With r2SCAN meta-GGA, we obtain for PdAg$_{3}$ (Pm-3m, #221) (lattice parameters set to Ag$_{3}$Cu values) an average nearest-neighbour interatomic distance of 2.821 Å and an average nearest-neighbor distance at the 12-coordinate Pd site of 2.821 Å.
Calculations on Nb$_{4}$CSb$_{2}$P (P-3m1, #164) (lattice parameters set to Zr$_{4}$CSb$_{2}$P values) with r2SCAN meta-GGA yield an average nearest-neighbour interatomic distance of 2.551 Å and an average nearest-neighbor distance at the 3-coordinate Nb site of 2.403 Å.
Calculations on the InTi$_{8}$(001) surface (I4/mmm, #139) (3.9-Å-thick slab) with r2SCAN meta-GGA yield an average nearest-neighbour interatomic distance of 2.697 Å, a geometric slab thickness excluding atomic radii of 2.563 Å and a shortest interatomic distance d$_{min}$ of 2.634 Å.
With r2SCAN meta-GGA, we obtain for the Ti$_{2}$BN(100) surface (Cmcm, #63) (4.7-Å-thick slab) an average nearest-neighbour interatomic distance of 1.918 Å, a geometric slab thickness excluding atomic radii of 3.200 Å and a shortest interatomic distance d$_{min}$ of 1.716 Å.